2H-barium nickelate (space group #194)
functional: r²SCAN+U+rVV10
unit cell volume: 130.0 Å³
number of formula units Z: 2

Be4SeF6 (space group #216)
functional: DFT-r2SCAN
unit cell volume: 702.7 Å³
number of atoms in the cell: 44